Calculations on BaMg2Pt (space group Cmcm) with DFT-PBEsol yield a unit-cell volume of 411.7 Å³ and a number of atoms in the cell of 16.